{"compound": "InSiS3", "space_group": "P-31m", "system": "temperature: 300, mass of: Si, mass: 72.6", "method": "Boltzmann equation in r²SCAN+rVV10, with Si's mass set to 72.6", "share of κ_lat due to interband phonon tunnelling at room temperature (r2SCAN, Boltzmann equation, mass substitution on one element) [%]": 2.79, "four-phonon contribution to the total scattering rate of heat-carrying phonons at room temperature with one element's mass modified (BTE, r2SCAN) [%]": 6.3, "κ-weighted median phonon MFP at room temperature with mass substitution on one element (Boltzmann transport, r2SCAN meta-GGA) [nm]": 74.4, "a-axis lattice thermal conductivity κ_lat at room temperature with mass substitution on one element (r2SCAN, phonon BTE) [W m-1 K-1]": 7.56, "κl,b (300 K, BTE, r2SCAN, mass substitution on one element) [W m-1 K-1]": 7.56, "phonon thermal conductivity in the c direction at room temperature from the BTE with r2SCAN force constants and one element assigned a different mass [W m-1 K-1]": 1.90}
{"compound": "ZnAlAsTe", "space_group": "R3m, #160", "system": "temperature: 300, mass of: As, mass: 121.8", "method": "Boltzmann equation in r²SCAN+rVV10, with As's mass set to 121.8", "share of κ_lat due to interband phonon tunnelling at room temperature (r2SCAN, Boltzmann equation, mass substitution on one element) [%]": 0.24, "four-phonon contribution to the total scattering rate of heat-carrying phonons at room temperature with one element's mass modified (BTE, r2SCAN) [%]": 14.6, "κ-weighted median phonon MFP at room temperature with mass substitution on one element (Boltzmann transport, r2SCAN meta-GGA) [nm]": 107.6, "a-axis lattice thermal conductivity κ_lat at room temperature with mass substitution on one element (r2SCAN, phonon BTE) [W m-1 K-1]": 25.06, "κl,b (300 K, BTE, r2SCAN, mass substitution on one element) [W m-1 K-1]": 25.06, "phonon thermal conductivity in the c direction at room temperature from the BTE with r2SCAN force constants and one element assigned a different mass [W m-1 K-1]": 19.59}